We ran r2SCAN+SOC on Pb2ZrO2Se2 [I4/mmm] (+3% strain applied along the [110] axis) and found that its electron effective mass is 0.32 electron masses.
We ran r2SCAN+rVV10 on P-3m1 Ta2C(0001) on Pnma Ru2Si(001), fit 4 and found that its work of separation is 5.34 J/m², its shortest distance across is 2.44 Å and its contact potential is 0.342 eV.
We ran r2SCAN+rVV10 on AlGa3N4(010) [wurtzite (11-20)] covered by VN(100) (remark: this method failed a lab check: work of separation) and found that its work of separation is 1.53 J/m².
We ran r²SCAN on NaSi2N3 [P3_1] and found that its strain at the best match to GaN(0001) that keeps its symmetry is 1.1 %, its smallest cell that fits GaN(0001) within 2% is 26 Å², its strain at the best simple match to GaN(0001) that keeps its symmetry is 1.1 % and its strain at the best simple match to GaN(0001) is 1.1 %.
We ran r2SCAN+rVV10 on RbCaF3(110) covered by Cu2SnTe3(010), fit 4 (remark: this method failed a lab check: work of separation) and found that its work of separation is 0.243 J/m².
We ran r2SCAN+rVV10 on Ni2CoS6 [C2/m] and found that its interband ε2 (0.5 eV) is 13, its interband ε2 (0.75 eV) is 15, its interband ε2 (1 eV) is 19, its interband ε2 (1.25 eV) is 24, its interband ε2 (1.5 eV) is 19 and its interband ε2 (2 eV) is 18.
We ran r2SCAN+U on Ga2V2O7 [C2/c] (evaluated at temperature T = 300 K) and found that its frequency below which heat is carried (50%) is 61 cm-1 and its frequency below which heat is carried (90%) is 260 cm-1.
When CaCl2·2H2O [Pbcn] is calculated with r2SCAN and r2SCAN+rVV10, the electronic permittivity is 2.48, the ionic permittivity is 3.45, the refractive index is 1.57, the birefringence is 0.007, the reflectance below the gap is 0.050 and the electronic polarisability is 9.98 Å³ per formula unit.
When Ag2InGaS4 (102) [I-4] (top layer S, then Ag2InGaS3, from the bulk band edges) is calculated with HSE, the surface electron affinity is 4.63 eV.
We ran r²SCAN on Zr7N8 [P-1] and found that its resistivity times mean free path along worst axis is 22.8 ×10⁻¹⁶ Ω m².
We ran r²SCAN on ScBe5 [P6/mmm] and found that its rms displacement along one axis at 0 K (Sc) is 0.043 Å and its rms displacement along one axis at 0 K (Be) is 0.064 Å.
We ran r2SCAN+rVV10 on K2MoOS3 [Pnma] and found that its electron mass (along b) is 0.72 m_e, its electron mass (along a) is 1.8 m_e and its electron mass (along c) is 2.8 m_e.
We ran r2SCAN + spin-orbit coupling on CaB2Se6 [Cmce] and found that its r2SCAN gap with the coupling is 1.63 eV.
When Li6RuN4 [P4_2/nmc] is calculated with r²SCAN, the nearest neighbours (Ru–N) is 1.87 Å and the nearest neighbours (Li–N) is 1.99 Å.
We ran r²SCAN on Fr2Ba2(CO3)3 [I2_13] and found that its field gradient Vzz (C) is 2.96 ×10²¹ V/m² and its field gradient's asymmetry (C) is 0.02.
We ran r²SCAN on Mg2AsH [P2_1/m] and found that its energy above hull is 68 meV/atom, its cohesive energy is 2.68 eV/atom and its density is 2.45 g/cm³.